Computed values

At the r2SCAN level, Ru2MoV5 (space group I4/mmm) shows a mean atoms-in-molecules (AIM) charge on V of 0.71 e, a mean atoms-in-molecules (AIM) charge on Mo of -0.59 e and a mean atoms-in-molecules (AIM) charge on Ru of -1.49 e.